DFT results

- Ag6Zn5In (Cmmm): r2SCAN unscreened plasma energy of free electrons 8.31 eV, least unscreened plasma energy over polarisations 7.91 eV, lowest plasmon 10.04 eV, plasmonic quality −ε1/ε2 at 633 nm 1.0, sunlight absorbed by an opaque piece 20 %, daylight through a 10 nm film 25 %
- Y3Pt2Ge3 (Cmcm): r2SCAN unscreened plasma energy of free electrons 2.84 eV, least unscreened plasma energy over polarisations 2.14 eV, lowest plasmon 15.45 eV, sunlight absorbed by an opaque piece 51 %, daylight through a 10 nm film 29 %, width of hyperbolic range 0.00 eV
- Ni3PdSi4 (P21/m): r2SCAN unscreened plasma energy of free electrons 5.05 eV, least unscreened plasma energy over polarisations 4.42 eV, lowest plasmon 20.62 eV, sunlight absorbed by an opaque piece 46 %, daylight through a 10 nm film 23 %, width of hyperbolic range 0.00 eV
- La4GeTe3 (Cmmm, No. 65): r2SCAN+rVV10 unscreened plasma energy of free electrons 3.18 eV, lowest plasmon 1.16 eV, width of clear window above plasmon 0.00 eV, sunlight absorbed by an opaque piece 64 %, daylight through a 10 nm film 54 %, width of hyperbolic range 0.00 eV
- WNi9Ge2 (P4/mmm): r2SCAN unscreened plasma energy of free electrons 2.67 eV, least unscreened plasma energy over polarisations 1.71 eV, lowest plasmon 17.89 eV, plasmonic quality −ε1/ε2 at 633 nm 0.31, sunlight absorbed by an opaque piece 37 %, daylight through a 10 nm film 17 %
- LiNbOsAl (F-43m, No. 216): r2SCAN unscreened plasma energy of free electrons 4.82 eV, lowest plasmon 19.56 eV, sunlight absorbed by an opaque piece 49 %, daylight through a 10 nm film 24 %, mean interband ε2 from 800 to 2500 nm 15
- Ag2Zn4Al3 (C2/m): r2SCAN unscreened plasma energy of free electrons 6.70 eV, least unscreened plasma energy over polarisations 6.10 eV, lowest plasmon 12.49 eV, plasmonic quality −ε1/ε2 at 633 nm 0.87, sunlight absorbed by an opaque piece 21 %, daylight through a 10 nm film 11 %
- Zr3Rh2PdZn2Al (Amm2, No. 38): r2SCAN unscreened plasma energy of free electrons 3.41 eV, least unscreened plasma energy over polarisations 2.81 eV, lowest plasmon 14.67 eV, sunlight absorbed by an opaque piece 41 %, daylight through a 10 nm film 19 %, width of hyperbolic range 0.00 eV
- Mg2Pd6H (Fm-3m, No. 225): r2SCAN unscreened plasma energy of free electrons 5.35 eV, plasmonic quality −ε1/ε2 at 633 nm 0.05, sunlight absorbed by an opaque piece 38 %, daylight through a 10 nm film 26 %, mean interband ε2 from 800 to 2500 nm 25
- HfCu2P2 (P-3m1): r2SCAN unscreened plasma energy of free electrons 2.59 eV, least unscreened plasma energy over polarisations 2.43 eV, lowest plasmon 7.97 eV, sunlight absorbed by an opaque piece 53 %, daylight through a 10 nm film 29 %, width of hyperbolic range 0.00 eV
- TiBi (P4/nmm, No. 129): r2SCAN+rVV10 unscreened plasma energy of free electrons 4.30 eV, least unscreened plasma energy over polarisations 1.86 eV, lowest plasmon 16.39 eV, sunlight absorbed by an opaque piece 49 %, daylight through a 10 nm film 32 %, width of hyperbolic range 0.16 eV
- Y3Cu4Si2 (C2/m, No. 12): r2SCAN unscreened plasma energy of free electrons 3.51 eV, least unscreened plasma energy over polarisations 3.00 eV, lowest plasmon 14.13 eV, plasmonic quality −ε1/ε2 at 633 nm 0.66, sunlight absorbed by an opaque piece 41 %, daylight through a 10 nm film 40 %
- Hf4InAlC2 (P-3m1, No. 164): r2SCAN unscreened plasma energy of free electrons 4.16 eV, least unscreened plasma energy over polarisations 1.92 eV, lowest plasmon 15.88 eV, sunlight absorbed by an opaque piece 49 %, daylight through a 10 nm film 30 %, width of hyperbolic range 0.00 eV
- K3Ag2MgF9 (P4/mmm, No. 123): r2SCAN unscreened plasma energy of free electrons 2.34 eV, least unscreened plasma energy over polarisations 0.08 eV, lowest plasmon 2.40 eV, width of clear window above plasmon 8.25 eV, plasmonic quality −ε1/ε2 at 633 nm 1.7, sunlight absorbed by an opaque piece 51 %
- Ag2Au7Ge2 (Immm, No. 71): r2SCAN unscreened plasma energy of free electrons 5.70 eV, least unscreened plasma energy over polarisations 5.65 eV, plasmonic quality −ε1/ε2 at 633 nm 0.91, sunlight absorbed by an opaque piece 25 %, daylight through a 10 nm film 27 %, width of hyperbolic range 0.00 eV
- YbRu2Si2 (I4/mmm, No. 139): r2SCAN unscreened plasma energy of free electrons 3.02 eV, least unscreened plasma energy over polarisations 2.95 eV, lowest plasmon 20.56 eV, sunlight absorbed by an opaque piece 47 %, daylight through a 10 nm film 31 %, width of hyperbolic range 0.00 eV